Computed values

formula	symmetry	functional	remark	unit cell volume (Z = 2) [Å³]
Zr5CrN6	C2/m, #12	r2SCAN meta-GGA	not the ground state	278.6